Computed values

We ran DFT-HSE06 on a P interstitial (P_i) in zinc-blende GaP (F-43m, cubic) (remark: further charges may be stable) and found that its trap level Et − Ev (+/3+) is 0.14 eV, its trap depth Ec − Et (+/3+) is 2.13 eV, its trap level Et − Ev (0/+) is 0.75 eV, its trap depth Ec − Et (0/+) is 1.51 eV, its trap level Et − Ev (-/0) is 1.40 eV and its trap depth Ec − Et (-/0) is 0.86 eV.

We ran r2SCAN+U on monoclinic VNp2Ba3O9 (Cc, monoclinic) and found that its vanadium electric field gradient (Vzz) is -7.13 ×10²¹ V/m², its asymmetry parameter of the electric field gradient at V is 0.23, its absolute value of the nuclear quadrupole coupling constant of vanadium is 8.97 MHz and its frequency of the uppermost V NQR line is 1.91 MHz.

When orthorhombic GaCu2LaSr2O7 (Ima2, orthorhombic) (at 300 K) is calculated with DFT-r2SCAN, the intragrain lattice thermal conductivity along a for a grain size of 100 nm is 1.7 W m-1 K-1, the lattice thermal conductivity κL of an individual 100 nm crystallite along the b axis is 2.5 W m-1 K-1 and the phonon thermal conductivity in the c direction inside one 100 nm grain is 3.2 W m-1 K-1.

We ran DFT-r2SCAN on monoclinic Ag2Pt3Pd4 (C2/m, monoclinic) and found that its Pd 4d contribution to N(EF) in states per eV per Pd atom is 1.48, its Pt 5d contribution to N(EF) in states per eV per Pt atom is 1.61 and its Ag 4d contribution to N(EF) in states per eV per Ag atom is 0.12.

When monoclinic PaCaNa2S4 (P2/m, monoclinic) is calculated with DFT-HSE06, the computed smallest direct gap is 2.07 eV.

When hexagonal GaInPt (P-62m, hexagonal) is calculated with DFT-r2SCAN, the optical dielectric constant (real part, 633 nm) is -16 and the ε2 at 633 nm is 16.

When half-Heusler FeTaSb (F-43m, cubic) is calculated with DFT-r2SCAN, the pressure coefficient of the highest-frequency mode is 2.6 cm-1/GPa, the γi of the highest-frequency mode is 1.80, the minimum mode Grüneisen parameter for frequencies at or above 50 cm-1 is 1.8 and the B is 190 GPa.

When monoclinic GaCo4La4 (C2/m, monoclinic) is calculated with DFT-r2SCAN, the bare plasma frequency ωpl is 1.68 eV, the Fermi velocity vF (rms) is 1.77 ×10⁵ m/s, the electrical resistivity times electron MFP is 33.9 ×10⁻¹⁶ Ω m², the minimum plasma frequency is 1.38 eV, the max. plasma freq. is 1.84 eV and the ρλ along the most favorable axis is 29.9 ×10⁻¹⁶ Ω m².

We ran DFT-r2SCAN on orthorhombic Be2K2Si6O15 (Cmc21, orthorhombic) and found that its electronic contribution to the dielectric constant is 2.34, its phonon contribution to the static permittivity is 2.89, its RI is 1.53, its linear birefringence is 0.005, its sub-bandgap reflectance is 0.044 and its clamped-ion polarisability is 24.4 Å³ per formula unit.

When hexagonal Sn2Rh3Sr (P6/mmm, hexagonal) is calculated with DFT-r2SCAN, the average volume per atom is 20.4 Å3/atom.

When BaAgP (P63/mmc) is calculated with r2SCAN+rVV10, the phosphorus electric field gradient (Vzz) is -4.47 ×10²¹ V/m² and the asymmetry parameter of the electric field gradient at P is 0.00.

When ScPd5Al2 (I4/mmm) is calculated with DFT-r2SCAN, the n(Sc 3d) per atom summed over filled states is 1.7, the centroid of the occupied Sc 3d PDOS (EF = 0) is -2.60 eV, the n(Pd 4d) per atom summed over filled states is 9.3, the centroid of the occupied Pd 4d PDOS (EF = 0) is -3.51 eV, the n(Al 3p) per atom summed over filled states is 2.2 and the centroid of the occupied Al 3p PDOS (EF = 0) is -4.27 eV.

When trigonal GaFe3AsTe3 (P-3m1, trigonal) is calculated with DFT-r2SCAN, the computed band gap is 0.00 eV.

When VSnO4 (Cmmm) is calculated with HISS, the average volume per atom is 10.6 Å3/atom.

When orthorhombic Fe4Tm3Ge4 (Immm, orthorhombic) is calculated with DFT-r2SCAN, the average Tm Bader charge is 1.56 e, the average Fe Bader charge is -0.02 e and the average Ge Bader charge is -1.15 e.

We ran DFT-r2SCAN on cubic Sn2Ag3Ge3P6(211) surface (I-43m, cubic) (Ag-terminated, with 2 Sn, P, 2 P and Ge2P4 beneath) and found that its work function φ is 5.21 eV.

We ran DFT-r2SCAN on orthorhombic GaW (Cmcm, orthorhombic) and found that its density of states within about 0.2 eV of the Fermi energy is 0.623 states/eV per atom and its Fermi-surface average of vF is 4.499 10⁵ m/s.

We ran r2SCAN+rVV10 on Ba2NiPd (R3m) and found that its E_form is -0.23 eV atom⁻¹.

We ran r2SCAN+rVV10 with HSE06 band edges on the HfRu(100)/Ag2BaSnS4(001) interface (remark: this method failed a lab check: a barrier's change between two metals on one substrate) and found that its n-type barrier height is 0.588 eV and its p-type barrier height is 0.732 eV.

When orthorhombic Al5AuPtBa (Imm2, orthorhombic) is calculated with DFT-r2SCAN, the nearest-neighbour Pt–Al distance is 2.38 Å, the nearest-neighbour Au–Al distance is 2.45 Å and the nearest-neighbour Ba–Au distance is 3.44 Å.

We ran DFT-HSE06 on triclinic Ca(BC4N4)2·3H2O (P-1, triclinic) and found that its computed smallest direct gap is 7.30 eV and its computed band gap in the presence of spin-orbit coupling is 7.30 eV.

When orthorhombic La4GaCBi (Cmcm, orthorhombic) is calculated with DFT-r2SCAN, the bare plasma frequency ωpl is 1.07 eV, the Fermi velocity vF (rms) is 2.20 ×10⁵ m/s, the electrical resistivity times electron MFP is 102 ×10⁻¹⁶ Ω m², the minimum plasma frequency is 0.99 eV, the max. plasma freq. is 1.20 eV and the ρλ along the most favorable axis is 81.9 ×10⁻¹⁶ Ω m².

When a Zn/CdS(000-1) Schottky junction is calculated with DFT-r2SCAN, the interface energy per unit area is 0.14 J/m^2.

When jarlite-type Al6Sr7Na2F34 is calculated with DFT-r2SCAN, the average Na Bader charge is 0.90 e, the average Sr Bader charge is 1.76 e, the average Al Bader charge is 2.64 e and the average F Bader charge is -0.88 e.